First-principles data

orthorhombic Cs₂LiGeBr₅ [Cmc2₁] was studied in r2SCAN+rVV10, where its unit cell volume (Z = 4) equals 1242 Å³.
orthorhombic ZrGeTe₄ [Cmc2₁] was studied in r2SCAN+rVV10, where its unit-cell volume (24 atoms) equals 719.0 Å³.
orthorhombic V₃O₅F [Pmn2₁] was studied in r2SCAN+U+rVV10, where its volume of the unit cell equals 181.8 Å³, its number of formula units Z equals 2 and its volume per atom equals 10.10 Å³.
Within r2SCAN, trigonal SrScAu₂Ga₂ [P3̄m1] is found to have a unit cell volume (6 atoms) of 129.8 Å³.
Within r2SCAN+SOC, tetragonal Y₃ScIr₄ [P4/mmm] is found to have a volume of the conventional unit cell of 152.3 Å³ and a number of formula units Z of 1.
MgZnZr6O2 [Fm-3m] was studied in r2SCAN+rVV10, where its unit-cell volume (40 atoms) equals 705.3 Å³.
tetragonal Tl₂AsBi [I4̄2d] was studied in r2SCAN, where its cell volume V equals 570.0 Å³ and its number of atoms in the cell equals 16.
Within HSE06, orthorhombic W₂Ru₅Ni [Amm2] is found to have a unit cell volume (16 atoms) of 215.6 Å³.